Computed values

## LuSi2V (space group Cmmm)
PBE results
total spin moment: 0.28 μB/formula unit

## Cs2O4P (space group P21/m)
r2SCAN+rVV10 results
total magnetic moment per formula unit: 1.00 Bohr magnetons

## FeMnPdPt (space group P4mm)
PBE results
remark: not the ground state
net moment per formula unit: 4.12 μB

## Li7Mn20O40 (space group Cm)
r2SCAN+U results
remark: the magnetic order is undecided
magnetic moment: 67.0 μB/formula unit

## Co2KSe2 (space group I4/mmm)
r²SCAN results
magnetic moment: 0.00 μB per formula unit

## Fe3Pb (space group Fm-3m)
PBE results
remark: another spin order may be lower
magnetic moment: 6.62 μB per formula unit

## Br2PtSr2 (space group R-3m)
rev-vdW-DF2 results
net magnetic moment: 0.00 μB/formula unit

## F8Mo2Zn (space group P-1)
r2SCAN+U results
total magnetic moment: 0.00 μB/formula unit

## Ba2BiSe6U (space group P21/c)
r2SCAN+rVV10 results
total spin moment: 0.00 μB per formula unit

## Co3Pt2 (space group C2/m)
r2SCAN+rVV10 results
remark: another spin order may be lower
magnetic moment per formula unit: 6.55 μB

## BaC2W (space group P1)
r2SCAN+rVV10 results
remark: the magnetic order is undecided
net moment per formula unit: 0.0 μB

## VNi2Si2 (space group I4/mmm)
TPSS results
remark: another spin order may be lower
magnetic moment: 1.07 μB per formula unit

## CsErS2 (space group R-3m)
LDA+U results
remark: other calculations of this phase find no net moment
total spin moment: 3.0 μB/formula unit

## O2STm2 (space group P-3m1)
HSE06 results
remark: 4f moments left out
total magnetic moment per formula unit: 0.00 Bohr magnetons

## SeBr2 (space group Fdd2)
r2SCAN+rVV10 results
magnetic moment: 0.00 μB/formula unit

## LaO5Ti2 (space group Pmmn)
r²SCAN results
magnetic moment: 0.00 μB/formula unit